{"compound": "monoclinic C2H3CuN4", "space_group": "P21/c", "system": "holes", "method": "HSE06 with spin–orbit coupling", "Seebeck coefficient S at T = 900 K and doping concentration 1e+18 cm⁻³ [uV/K]": 781, "Seebeck coefficient S at T = 900 K and doping concentration 1e+19 cm⁻³ [uV/K]": 582, "Seebeck coefficient S at T = 900 K and doping concentration 1e+20 cm⁻³ [uV/K]": 384, "Seebeck coefficient S at T = 900 K and doping concentration 1e+21 cm⁻³ [uV/K]": 182}
{"compound": "orthorhombic AgTe5", "space_group": "Cmcm", "method": "r2SCAN+D4", "formation energy from the elements [eV per atom]": 0.0}